Calculated properties

- m-hafnium oxide, complex of the O vacancy and substitutional Nb on the Hf site (V_O–Nb_Hf): HSE06 net spin moment (charge +3) 0 μB, net spin moment (charge +2) 1 μB, net spin moment (charge +1) 0 μB, net spin moment (charge 0) 1 μB, net spin moment (charge -1) 2 μB, net spin moment (charge -2) 1 μB
- periclase (magnesium oxide), complex of substitutional Ti on the Mg site and substitutional Ga on the Mg site (Ti_Mg–Ga_Mg): HSE06 net spin moment (charge +3) 0 μB, net spin moment (charge +2) 1 μB, net spin moment (charge +1) 2 μB, net spin moment (charge -1) 2 μB
- HZO (HfZrO4) (Pc), substitutional La on the Zr site (La_Zr), an ordered alloy: HSE06 (remark: the host may rearrange around La_Zr(+2); another spin is within 0.1 eV) net spin moment (charge +2) 3 μB
- 4H-silicon carbide, complex of a Si antisite on the C site and substitutional F on the C site (Si_C–F_C): HSE06 net spin moment (charge +3) 0 μB, net spin moment (charge +1) 0 μB, net spin moment (charge 0) 1 μB, net spin moment (charge -1) 0 μB